First-principles data

NiAg2Cu2Ir2 [P1], Cm order with 46% unlike pairs / HSE06 (remark: doubtful: it includes the strain energy of another functional's geometry) / energy difference ΔE with respect to the Cm arrangement having 82% dissimilar-atom pairs: -122.3 meV atom⁻¹